First-principles data

SrGa2O4 (P21); DFT (r2SCAN); me* at 11° from the ab-plane normal 0.40 m₀; conduction-band effective mass normal to that direction 0.37 m₀
O3Sb2 (P2_12_12_1, #19); DFT (r2SCAN); electron effective mass me* along the a direction 0.37 m₀; electron effective mass me* along the c direction 0.93 m₀; electron effective mass along the b axis 1.8 m₀
B2Na3O6Y (P2_1/c, #14); DFT (r2SCAN); electron effective mass at 20° from the a axis 0.51 m₀; electron effective mass along the b axis 0.59 m₀; me* at 16° from [101] 0.61 m₀
Tl2Fe(SO4)2·6H2O Tutton salt; r2SCAN+U; electron effective mass at 6° from the a axis 0.67 m₀; me* at 6° from the ab-plane normal 0.91 m₀; electron effective mass along the b axis 2.0 m₀
Cs2KMn3Cl9 (cesium potassium manganese chloride) (R3m, #160); r2SCAN+U+rVV10; me* (∥ ab) 4.5 m₀
BaF2O5TeW (P2_1/c, #14); DFT (r2SCAN); electron effective mass me* along the c direction 2.1 m₀; electron effective mass along the b axis 4.2 m₀; electron effective mass perpendicular to the bc plane 21 m₀
Rb2NaGaBi2 (Ibam); r2SCAN+rVV10; electron effective mass me* along the c direction 0.095 m₀; electron effective mass me* along the a direction 0.098 m₀; electron effective mass along the b axis 0.13 m₀
Ba2La2MnO12W2 (R-3m, #166); r2SCAN+U; me* (∥ ab) 2.1 m₀; electron effective mass me* along the c direction 20 m₀
AuSbSe (Pca21); r2SCAN+rVV10; electron effective mass me* along the c direction 0.16 m₀; electron effective mass me* along the a direction 0.29 m₀; electron effective mass along the b axis 0.50 m₀
K2CuF4 (Cmce); DFT (r2SCAN); electron effective mass me* along the c direction 4.2 m₀; electron effective mass along the b axis 4.7 m₀
C16H18N2O (P-1, #2); r2SCAN+rVV10; electron effective mass at 21° from the a axis 11 m₀; electron effective mass me* (14° off the b-axis) 21 m₀; me* at 18° from the ab-plane normal 47 m₀
Rb4CaF6 (rubidium calcium fluoride) (R-3c, #167); DFT (r2SCAN); me* (∥ ab) 0.54 m₀; electron effective mass me* along the c direction 0.57 m₀
La3SiN4F (Pnma); DFT (r2SCAN); electron effective mass me* along the c direction 1.3 m₀; electron effective mass me* along the a direction 1.7 m₀; electron effective mass along the b axis 1.9 m₀
BaSr(O2)2 (C2/m); DFT (r2SCAN); electron effective mass at 7° from the a axis 0.30 m₀; me* at 7° from the ab-plane normal 1.6 m₀; electron effective mass along the b axis 6.7 m₀
Cu2C3N3H5I2 (P-1); r2SCAN+rVV10; me* at 9° from [11−1] 6.8 m₀; electron effective mass at 19° from the a axis 20 m₀; me* at 23° from the ab-plane normal 32 m₀
chalcopyrite As2CdGe; r2SCAN+rVV10; me* (∥ ab) 0.036 m₀; electron effective mass me* along the c direction 0.021 m₀ [experimental value: electron mass 0.035 m_e (chalcopyrite, 300 K)]
FrBCl4 (Pmn21); r2SCAN+rVV10; electron effective mass me* along the a direction 0.42 m₀; electron effective mass me* along the c direction 0.46 m₀; electron effective mass along the b axis 0.51 m₀
Fr2CuCr4O14·2H2O (P-1, #2); r2SCAN+U; electron effective mass in a direction tilted 5 degrees from the c axis 25 m₀
Li4RhO4 (lithium rhodium oxide) (P-1, #2); DFT (r2SCAN); electron effective mass at 10° from the a axis 1.1 m₀; me* at 18° from [10−1] 2.8 m₀; me* at 17° from the (010) plane normal 10 m₀
AgAlSe2 (silver aluminum selenide) (R-3m, #166); DFT (r2SCAN); me* (∥ ab) 0.31 m₀; electron effective mass me* along the c direction 0.097 m₀
BaPtUO6 (P-31c); DFT (r2SCAN); me* (∥ ab) 48 m₀
CuFeIBr3 (P1); r2SCAN+U+rVV10; me* at 12° from [110] 5.8 m₀; me* at 12° from [1−10] 15 m₀
Sr3InAs3 (strontium indium arsenide) (Pnma, #62); r2SCAN+rVV10; electron effective mass along the b axis 0.14 m₀; electron effective mass me* along the a direction 0.51 m₀; electron effective mass me* along the c direction 2.8 m₀
Ba4IrO6 (barium iridium oxide) (R-3c, #167); DFT (r2SCAN); me* (∥ ab) 46 m₀
Ca2In2O5 (calcium indium oxide) (Ima2, #46); DFT (r2SCAN); electron effective mass me* along the a direction 0.35 m₀; electron effective mass me* along the c direction 0.35 m₀; electron effective mass along the b axis 0.40 m₀
Sr5CaBr12 (strontium calcium bromide) (C2/m, #12); r2SCAN+rVV10; electron effective mass me* along the a direction 0.35 m₀; electron effective mass along the b axis 0.35 m₀; out-of-plane (⊥ ab) electron effective mass m* 0.40 m₀
CeBr3 (cerium bromide) (P6_3/m, #176); r2SCAN+U; electron effective mass me* along the c direction 27 m₀
CsCuCl2F (Fmmm); r2SCAN+rVV10; electron effective mass me* along the a direction 0.29 m₀; electron effective mass along the b axis 17 m₀
AsBaMgPSr (Cmc2_1, #36); r2SCAN+rVV10; electron effective mass me* along the a direction 0.19 m₀; electron effective mass me* along the c direction 0.71 m₀; electron effective mass along the b axis 0.88 m₀
RbHCl2 (R-3m); r2SCAN+rVV10; me* (∥ ab) 0.54 m₀; electron effective mass me* along the c direction 0.52 m₀
ScCl3·6H2O (P2_1/c, #14); r2SCAN+rVV10; electron effective mass along the b axis 31 m₀; me* at 21° from the (100) plane normal 42 m₀
GeO12Rb2W3 (C2, #5); DFT (r2SCAN); me* at 20° from the ab-plane normal 2.4 m₀; electron effective mass along the b axis 3.3 m₀